Calculated properties

formula & symmetry & case & method & result \\
\hline
CeRh2O5 & Pnma & - & r²SCAN & electron band mass 26.00 m0 \\
Na$_{2}$S·5H$_{2}$O & Cmcm & free carriers (electrons) & HSE06 with spin–orbit coupling & 900 K Seebeck coefficient when doped to 1e+18 carriers per cubic centimeter -527 uV/K; 900 K Seebeck coefficient when doped to 1e+19 carriers per cubic centimeter -331 uV/K; 900 K Seebeck coefficient when doped to 1e+20 carriers per cubic centimeter -150 uV/K \\
MgAl2GeN4 & I-42m & - & r²SCAN & ΔE$_{f}$ -1.15 eV/atom \\
CuIr$_{3}$Y$_{4}$ & P4/mmm & - & r²SCAN & ρ × λ (worst axis) 16.0 ×10⁻¹⁶ Ω m²; spin polarisation of the current 28 % \\